Computed values

Cs$_2$TeF$_6$ [P$\bar{3}$m1] was studied in r2SCAN shifted to the HSE06 gap, where its threshold energy for direct absorption of 1 per micrometer equals 5.21 eV, its calculated absorption onset relative to the band gap equals 0.09 eV, its threshold energy for direct absorption of 10 per micrometer equals 5.27 eV, its direct optical absorption coefficient α at λ = 589 nm equals 0.00 per μm and its η$_{max}$ of an ideal 0.5 μm thick solar cell (direct transitions only) equals 0.0 %. K2LiVBr6 [C2/m] was studied in r2SCAN+U+rVV10 shifted to the HSE06 gap, where its threshold energy for direct absorption of 1 per micrometer equals 2.82 eV, its calculated absorption onset relative to the band gap equals 0.07 eV, its threshold energy for direct absorption of 10 per micrometer equals 3.28 eV, its direct optical absorption coefficient α at λ = 589 nm equals 0.00 per μm and its η$_{max}$ of an ideal 0.5 μm thick solar cell (direct transitions only) equals 6.2 %. Within r2SCAN shifted to the HSE06 gap, lanthanum phosphate [Cmcm] is found to have a threshold energy for direct absorption of 1 per micrometer of 7.66 eV, a calculated absorption onset relative to the band gap of 0.11 eV, a threshold energy for direct absorption of 10 per micrometer of 7.81 eV, a direct optical absorption coefficient α at λ = 589 nm of 0.00 per μm and a η$_{max}$ of an ideal 0.5 μm thick solar cell (direct transitions only) of 0.0 %. Within r2SCAN shifted to the HSE06 gap, ZrNa$_2$KF$_8$ [P2/m] is found to have a threshold energy for direct absorption of 1 per micrometer of 4.24 eV, a calculated absorption onset relative to the band gap of 0.00 eV, a threshold energy for direct absorption of 10 per micrometer of 4.26 eV, a direct optical absorption coefficient α at λ = 589 nm of 0.00 per μm and a η$_{max}$ of an ideal 0.5 μm thick solar cell (direct transitions only) of 0.0 %. Within r2SCAN+rVV10 shifted to the HSE06 gap, RbLi2NbS4 [I-42m] is found to have a threshold energy for direct absorption of 1 per micrometer of 3.07 eV, a calculated absorption onset relative to the band gap of 0.00 eV, a threshold energy for direct absorption of 10 per micrometer of 3.32 eV, a direct optical absorption coefficient α at λ = 589 nm of 0.00 per μm and a η$_{max}$ of an ideal 0.5 μm thick solar cell (direct transitions only) of 3.8 %. Within r2SCAN+U shifted to the HSE06 gap, metastrengite (FePO$_4$·2H$_2$O) is found to have a threshold energy for direct absorption of 1 per micrometer of 4.10 eV, a calculated absorption onset relative to the band gap of 0.03 eV, a threshold energy for direct absorption of 10 per micrometer of 4.24 eV, a direct optical absorption coefficient α at λ = 589 nm of 0.00 per μm and a η$_{max}$ of an ideal 0.5 μm thick solar cell (direct transitions only) of 0.0 %. Ag$_2$Ta$_2$P$_6$O$_{21}$ [P6$_3$/m] was studied in r2SCAN shifted to the HSE06 gap, where its threshold energy for direct absorption of 1 per micrometer equals 3.58 eV, its calculated absorption onset relative to the band gap equals 0.15 eV, its threshold energy for direct absorption of 10 per micrometer equals 3.69 eV, its direct optical absorption coefficient α at λ = 589 nm equals 0.00 per μm and its η$_{max}$ of an ideal 0.5 μm thick solar cell (direct transitions only) equals 1.0 %. Within r2SCAN+rVV10 shifted to the HSE06 gap, orthorhombic potassium thioantimonate is found to have a threshold energy for direct absorption of 1 per micrometer of 3.63 eV, a calculated absorption onset relative to the band gap of 0.23 eV, a threshold energy for direct absorption of 10 per micrometer of 3.84 eV, a direct optical absorption coefficient α at λ = 589 nm of 0.00 per μm and a η$_{max}$ of an ideal 0.5 μm thick solar cell (direct transitions only) of 1.0 %. KNdCdCl6 [P-31c] was studied in r2SCAN+rVV10 shifted to the HSE06 gap (remark: 4f levels left out), where its threshold energy for direct absorption of 1 per micrometer equals 5.75 eV, its calculated absorption onset relative to the band gap equals 0.02 eV, its threshold energy for direct absorption of 10 per micrometer equals 6.10 eV, its direct optical absorption coefficient α at λ = 589 nm equals 0.00 per μm and its η$_{max}$ of an ideal 0.5 μm thick solar cell (direct transitions only) equals 0.0 %. C$_2$H$_9$N$_4$O$_4$PS [P$\bar{1}$] was studied in r2SCAN+rVV10 shifted to the HSE06 gap, where its threshold energy for direct absorption of 1 per micrometer equals 4.63 eV, its calculated absorption onset relative to the band gap equals 0.10 eV, its threshold energy for direct absorption of 10 per micrometer equals 4.77 eV, its direct optical absorption coefficient α at λ = 589 nm equals 0.00 per μm and its η$_{max}$ of an ideal 0.5 μm thick solar cell (direct transitions only) equals 0.0 %. PbTl$_2$Rb$_2$Br$_6$ [C2/m] was studied in r2SCAN+rVV10 shifted to the HSE06 gap, where its threshold energy for direct absorption of 1 per micrometer equals 3.80 eV, its calculated absorption onset relative to the band gap equals 0.12 eV, its threshold energy for direct absorption of 10 per micrometer equals 4.10 eV, its direct optical absorption coefficient α at λ = 589 nm equals 0.00 per μm and its η$_{max}$ of an ideal 0.5 μm thick solar cell (direct transitions only) equals 0.2 %. CH$_3$LaO$_7$S [P4$_3$] was studied in r2SCAN+rVV10 shifted to the HSE06 gap, where its threshold energy for direct absorption of 1 per micrometer equals 6.69 eV, its calculated absorption onset relative to the band gap equals 0.19 eV, its threshold energy for direct absorption of 10 per micrometer equals 7.07 eV, its direct optical absorption coefficient α at λ = 589 nm equals 0.00 per μm and its η$_{max}$ of an ideal 0.5 μm thick solar cell (direct transitions only) equals 0.0 %.